First-principles data

r2SCAN+U gives monoclinic MnCuO2 a CV,m at 50 K of 15.6 J/(mol K), a CV,m at 100 K of 34.8 J/(mol K), a CV,m at 200 K of 62.4 J/(mol K), a CV,m at 298 K of 77.6 J/(mol K), a CV,m at 600 K of 92.8 J/(mol K) and a CV,m at 1000 K of 97.2 J/(mol K).